Simulation summary

PET-OMat-S (machine-learned potential) run on BaSrFe₂O₆ (space group No. 123), +4.5% shear deformation between [001] and [100] finished: E(ε) − E(0) = 6.837 meV atom⁻¹, shear stress τ = 3.872 GPa
DFT (r2SCAN) run on GeSi₃ (space group No. 115) finished: ab-plane effective electron mass = 0.52 m₀, electron effective mass along c = 0.23 m₀